Computed values

Formula  Space group  Functional  Fermi-level density of states [per eV per atom]
CoY₃Ge₇  #38  r²SCAN  0.32
La2RuRh3P4  P-4m2  r²SCAN  0.42
FeMo₂B₂  #71  r²SCAN  0.39
Zn₂Cu₃  #12  r²SCAN  0.25
Pd₂Ni₂TiZr₂As₄  #6  r²SCAN  0.16
Pb₃Lu  #221  r²SCAN  0.62
Np₂RbCl₈  #2  r²SCAN+U  0.45
CuPt₂Mg  #139  r²SCAN  0.34
Ni₄HfSi₂  #136  r²SCAN  0.63
Sn₃Mg₆La₂  #189  r²SCAN  0.17
CuBiBa₂O₆  #139  r²SCAN  0.056
SnCoLu  #62  r²SCAN  0.57